| compound | symmetry | method | result |
|---|---|---|---|
| Sc2Al3Ga | R-3m | DFT (r2SCAN) | unit cell volume (hexagonal axes) 318.4 Å³; number of formula units Z 3 |
| Pt6Cu5In | P2/m | DFT (r2SCAN) | unit cell volume (12 atoms) 169.4 Å³ |
| 2H-InAs | - | r2SCAN+D4 | unit cell volume 112.8 Å³; number of atoms in the cell 4; volume per atom 28.21 Å³ |
| HfTiCSb | P-3m1 | DFT (r2SCAN) | unit cell volume 129.1 Å³; number of formula units Z 2; volume per atom 16.14 Å³ |
| MgCdVO4 | Cm | DFT (LDA) | volume of the unit cell 166.2 Å³; number of atoms in the cell 14; volume per atom 11.87 Å³ |
| ZnHfO3 | R-3 | DFT (LDA) | unit-cell volume (hexagonal axes) 330.9 Å³; number of formula units Z 6 |
| PtIn2 | Fm-3m | hybrid DFT (HSE06) | cell volume (Z = 4) 262.5 Å³ |
| B2NSb | P-6m2 | rev-vdW-DF2 | volume of the unit cell (4 atoms) 62.25 Å³; volume per atom 15.56 Å³ |